Computed values

| compound | symmetry | case | theory | remark | result |
|---|---|---|---|---|---|
| Cu<sub>2</sub>Pd<sub>4</sub>Pt<sub>2</sub>Ru | Imm2 | - | PET-OMat-S (machine-learned potential) | - | formation energy per atom 0.0 eV per atom |
| Ba<sub>2</sub>O<sub>6</sub>SbSn | P4/mmm | - | r²SCAN+rVV10 | - | net spin moment 0.0 μ_B/atom |
| Cl<sub>2</sub>FInV | P4/mmm | - | r²SCAN+U | - | mean local plus induced spin moment per V atom 3 Bohr magnetons |
| Ge<sub>2</sub>PtTi<sub>6</sub> | P-62m | - | PET-MAD-S 1.6 (machine-learned potential) | without LO-TO splitting | ω<sub>max</sub>(Γ) 307 cm-1 |
| AsBaMgSbSr | Cmc2<sub>1</sub> | T = 300 K | r²SCAN+rVV10 | - | heat-carrier mean free path (median) 23 nm; median group velocity of heat-carrying phonons 1.8 km s⁻¹; median lifetime of heat-carrying phonons 12 ps |
| GeLaSY | R3m | - | r²SCAN+rVV10 | - | electric field gradient (EFG) V<sub>zz</sub> at lanthanum nuclei 0.94 ×10²¹ V/m²; EFG asymmetry (La) 0.00; magnitude of e²qQ/h at the La site 4.70 MHz; highest nuclear quadrupole resonance frequency of lanthanum 1.01 MHz; electric field gradient (EFG) V<sub>zz</sub> at yttrium nuclei 0.68 ×10²¹ V/m²; EFG asymmetry (Y) 0.00 |
| La<sub>2</sub>O<sub>5</sub>Se<sub>2</sub>Ti<sub>2</sub> | C2/m | T = 300 K | r²SCAN | - | lattice thermal conductivity along the a axis within a single 100 nm grain 3.4 W/mK; lattice thermal conductivity along the b axis within a single 100 nm grain 3.5 W/mK; lattice thermal conductivity along the c axis within a single 100 nm grain 1.3 W/mK |
| Co<sub>3</sub>CuLa<sub>4</sub> | Pmm2 | - | r²SCAN | - | g(E<sub>F</sub>) 0.86 per eV per atom |